Simulation summary

Calculations on the (101̄0) Y₃RhIn₂Al₃ surface [P6̄2m] (film thickness 12.3 Å) with HSE12 yield a WF of 3.5 eV.
With MS-B86bl, we obtain for CoNi₂In [P4/mmm] a density of electronic states g(E) within roughly 0.2 eV on either side of the Fermi level of 0.808 states/eV per atom, an average Fermi velocity of 3.427 10⁵ m/s, a spin polarisation in the vicinity of the Fermi level of -43.09 % and a largest on-site spin moment of 1.995 μB.